First-principles data

With M08-SO, we obtain for Fe substituting for Ga (site 2 of 2) in Ga2Al3BN6 (R3) (1 in 8) a theoretical largest gap near EF of 6.852 eV, a theoretical energy gap between occupied and unoccupied states of 6.852 eV, a net spin magnetic moment per cell of 5 μ_B and a largest local spin magnetic moment μ_spin of 4.159 μ_B.
Calculations on tantalum incorporated on the arsenic sublattice (Ta_As) (6-fold site) in alpha-arsenic(III) telluride (C2/m, no. 12) (1 in 12) with PBEsol (remark: doubtful: the moment doesn't fit the electron count, so bands are partly filled on this k-mesh) yield a theoretical largest gap near EF of 0.234 eV and a theoretical energy gap between occupied and unoccupied states of 0.000 eV. Measurements on undoped As2Te3 (monoclinic, C2/m) find a band gap of 1.0 eV (0 K).
Calculations on a neutral O vacancy (site 2 of 4) in SrCaU2O8 (P2/m) (24-atom cell) with HSE06 yield a theoretical largest gap near EF of 1.518 eV, a theoretical energy gap between occupied and unoccupied states of 0.313 eV, a net spin magnetic moment per cell of 2 μ_B and a largest local spin magnetic moment μ_spin of 0.799 μ_B.
With HSE06, we obtain for B substituting for O (site 1 of 2) in Pb3O4 (P42/mbc) (1 in 16) a theoretical largest gap near EF of 1.010 eV, a theoretical energy gap between occupied and unoccupied states of 1.010 eV, a net spin magnetic moment per cell of 1 μ_B and a largest local spin magnetic moment μ_spin of 0.240 μ_B. When undoped Pb3O4 (P42/mbc) is measured, the band gap is 2.1 eV (diffuse reflectance spectroscopy).
Calculations on Pt7SbS8 (C2) (close pair) with HSE06 yield a theoretical largest gap near EF of 0.481 eV and a theoretical energy gap between occupied and unoccupied states of 0.481 eV.
With PBEsol, we obtain for a neutral tellurium vacancy defect (Vac_Te) in LiLuTe₂ (P3̄m1, no. 164) (36-atom cell) (remark: doubtful: the moment doesn't fit the electron count, so bands are partly filled on this k-mesh) a theoretical largest gap near EF of 0.593 eV and a theoretical energy gap between occupied and unoccupied states of 0.000 eV.
Calculations on copper incorporated on the lithium sublattice (Cu_Li) in lithium indium tungstate (C2/c, no. 15) (1 in 4) with HISS+SOC yield a theoretical largest gap near EF of 2.407 eV and a theoretical energy gap between occupied and unoccupied states of 2.407 eV.
With DD-r2SCANH, we obtain for lead incorporated on the barium sublattice (Pb_Ba) (8-fold site) in Ba₂Sc₂O₅ (P4/mmm, no. 123) (1 in 8) a theoretical largest gap near EF of 3.826 eV and a theoretical energy gap between occupied and unoccupied states of 3.826 eV.
With HSE06, we obtain for indium incorporated on the zinc sublattice (In_Zn) (site 2 of 2) in BeZn₄S₅ (I4̄m2, no. 119) (1 in 20) a theoretical largest gap near EF of 2.544 eV, a theoretical energy gap between occupied and unoccupied states of 0.572 eV, a net spin magnetic moment per cell of 1 μ_B and a largest local spin magnetic moment μ_spin of 0.253 μ_B.
With HSE06, we obtain for BaCrSn₂F₈ (P1̄, no. 2) a theoretical largest gap near EF of 3.051 eV, a theoretical energy gap between occupied and unoccupied states of 3.051 eV and a largest local spin magnetic moment μ_spin of 3.189 μ_B.
Calculations on a neutral sodium vacancy defect (Vac_Na) (site 3 of 3) in Na₃PuO₄ (Fmmm, no. 69) (32-atom cell) with HSE06 yield a theoretical largest gap near EF of 1.563 eV, a theoretical energy gap between occupied and unoccupied states of 0.040 eV, a net spin magnetic moment per cell of 11 μ_B and a largest local spin magnetic moment μ_spin of 3.176 μ_B.
Calculations on galena (lead sulphide) with HSE06 yield a theoretical largest gap near EF of 0.905 eV and a theoretical energy gap between occupied and unoccupied states of 0.905 eV. Measurements on it find a band gap of 0.4 eV (bulk).
Calculations on a neutral Ge vacancy in AgRhGeS4 (Imma) (28-atom cell) with HSE06 (remark: doubtful: the moment doesn't fit the electron count, so bands are partly filled on this k-mesh) yield a theoretical largest gap near EF of 0.312 eV, a theoretical energy gap between occupied and unoccupied states of 0.000 eV, a net spin magnetic moment per cell of 2.5 μ_B and a largest local spin magnetic moment μ_spin of 0.445 μ_B.
Calculations on a neutral interstitial helium atom (Heᵢ) in Na₃InP₂O₈ (C2/m, no. 12) (42-atom cell) with HSE06 yield a theoretical largest gap near EF of 5.531 eV and a theoretical energy gap between occupied and unoccupied states of 5.531 eV.
Calculations on Cl substituting for S (next to 3 Cd and 1 Zn) in Cd7ZnS2Se6 (Pm) (1 in 4) with HSE06 yield a theoretical largest gap near EF of 1.442 eV and a theoretical energy gap between occupied and unoccupied states of 0.000 eV.
Calculations on oxygen incorporated on the fluorine sublattice (O_F) (next to 1 Mn and 1 Ti) in Ti₂MnF₉ (P3̄m1, no. 164) (1 in 27) with r2SCANh yield a theoretical largest gap near EF of 1.214 eV, a theoretical energy gap between occupied and unoccupied states of 0.499 eV, a net spin magnetic moment per cell of 17 μ_B and a largest local spin magnetic moment μ_spin of 4.410 μ_B.